Simulation summary

Ta3SiBi2 [P1] by r2SCAN+rVV10 -> cell volume (Z = 13) 1803 Å³
orthorhombic Ag5Cu2Au [Pmm2, orthorhombic] by DFT-r2SCAN -> unit cell volume 127.3 Å³, number of formula units Z 1
trigonal Ru3CuAl2 [P-3m1, trigonal] by SevenNet-0 (machine-learned potential) -> cell volume 81.86 Å³, number of atoms in the cell 6, volume per atom 13.64 Å³
hexagonal ZrP [P63/mmc] by DFT-r2SCAN -> unit cell volume 149.7 Å³, number of formula units Z 4
cubic PdAgZnGa [F-43m, cubic] by DFT-r2SCAN -> cell volume 239.7 Å³, number of atoms in the cell 16, volume per atom 14.98 Å³
rhombohedral AuIn [R-3m, rhombohedral] by PBE+D3(BJ) -> volume of the conventional unit cell (hexagonal axes, Z = 3) 131.8 Å³
LaCuGe [P-6m2] by vdW-DF3-opt1 -> unit cell volume (3 atoms) 63.99 Å³
monoclinic NaCo3O6 [C2/m, monoclinic] by r2SCAN+U -> cell volume V (Z = 2) 227.2 Å³
tetragonal Mg2SO [P4/mmm, tetragonal] by DFT-PBE -> unit cell volume (Z = 1) 56.53 Å³
triclinic Zn4Hf3SnO12 [P-1, triclinic] by MACE-MPA-0 (machine-learned potential) -> cell volume V (20 atoms) 230.5 Å³
orthorhombic CsRbTlBi [Imm2, orthorhombic] by DFT-r2SCAN -> unit cell volume 363.2 Å³, number of atoms in the cell 8
NbTiMo4 [Cmm2] by r2SCAN+D3(BJ)-ATM+SOC -> unit-cell volume (12 atoms) 191.0 Å³
orthorhombic SiO2 [Ima2, orthorhombic] by CAM-B3LYP -> conventional cell volume 439.9 Å³, number of formula units Z 8
orthorhombic Ti3GaC [Cmcm, orthorhombic] by DFT-r2SCAN -> unit-cell volume (Z = 4) 280.9 Å³
ThN2 [I4/mmm] by DFT-r2SCAN -> volume of the unit cell (6 atoms) 79.20 Å³, volume per atom 13.20 Å³
tetragonal Zr4TaN4 [I4/m, tetragonal] by r2SCAN+rVV10 -> volume of the conventional unit cell 231.5 Å³, number of formula units Z 2
triclinic Ag2ZnSiSe4 [P1, triclinic] by MACE-MPA-0+D3(BJ) (machine-learned potential) -> unit-cell volume 556.6 Å³, number of formula units Z 3, volume per atom 23.19 Å³
AlScTa2O8 [P2] by SevenNet-l3i5+D3(BJ) (machine-learned potential) -> cell volume V 131.6 Å³, number of atoms in the cell 12, volume per atom 10.97 Å³
tetragonal TaFe2Al [P4/mmm, tetragonal] by DFT-HSE06 -> cell volume (Z = 1) 50.93 Å³
orthorhombic Ti2N2O [Cmc21, orthorhombic] by MACE-MPA-0 (machine-learned potential) -> unit-cell volume 337.1 Å³, number of formula units Z 4, volume per atom 16.86 Å³
orthorhombic CsCu2Br3 [Cmcm, orthorhombic] by DFT-PBEsol -> unit-cell volume (24 atoms) 674.0 Å³
K2LiP [P63/mmc] by r2SCAN+rVV10 -> unit cell volume (8 atoms) 214.3 Å³
TaNbO5 [Pm] by DFT-PBEsol -> conventional cell volume (Z = 1) 96.40 Å³
tetragonal NiPdAu2Sn8 [I4/mmm, tetragonal] by DFT-HSE06 -> unit cell volume 558.3 Å³, number of atoms in the cell 24